Hf2Zn [I4/mmm] / r2SCAN / root mean square Fermi speed 0.46 ×10⁶ m/s / coupling weighted logarithmic mean phonon energy 12 meV / coupling weighted root mean square phonon energy 14 meV / lambda times mean square phonon energy 89 meV² / phonon energy below which half of lambda lies 12 meV / highest phonon energy 22 meV